Simulation summary

Compound & Symmetry & System & Method & Remark & Result \\
\hline
Y3InO & P1 & - & r²SCAN+rVV10 & metallic, and in good metals electrons carry most of the heat & Pugh's ductility index (B/G) 1.93; longitudinal wave velocity 4.33 km s⁻¹; shear wave velocity 2.40 km s⁻¹; mean sound speed 2.67 km s⁻¹; Debye characteristic temperature 271 K; minimum phonon thermal conductivity 0.59 W m⁻¹ K⁻¹ \\
CoNi8 & I4/mmm & - & EAM (force field) & - & incompressibility 180 GPa \\
orthorhombic Mo2C (101) on hexagonal Ru (0001), lattice match 3 & - & - & r²SCAN+rVV10 & - & W_sep 4.50 J/m²; shortest interfacial contact distance 2.07 angstrom; work function of Mo2C minus that of Ru -0.840 eV \\
CuAu-type In0.5Ga0.5As & - & Si_Ga–V_Ga pair, ordered mixed crystal & DFT-HSE06 & Si_Ga–v_Ga(-2) can rearrange into a lower defect; Si_Ga–v_Ga can rearrange into a lower defect & total spin moment for q = -2 0 μ_B \\
hexagonal CrSb (0001) on hexagonal AlN (11-20) & - & - & r²SCAN+rVV10 & - & shortest interfacial contact distance 1.99 angstrom; interfacial dipole energy -0.457 eV \\
AlVMoO7 & Pnma & hole-type charge carriers & HSE06+SOC & - & peak relaxation-time-normalized power factor at 300 K 7.5 ×10¹⁰ W/(m K² s) \\
ZnMnGeO4 & Pnma & - & r²SCAN+U & - & Néel temperature 36 K; molecular-field ordering temperature 53 K; asymptotic Curie temperature -60 K; total magnon bandwidth W_mag 5.8 meV; largest spin-wave velocity 2.4 km s⁻¹; slowest magnon speed 1.8 km s⁻¹ \\
WTiS3Te & P3m1 & - & PBEsol+DMFT & - & largest persistent d-electron local moment in the paramagnet 0.133 μ_B; max. d-shell μ_inst 1.462 μ_B; quasiparticle mass enhancement 1.109 \\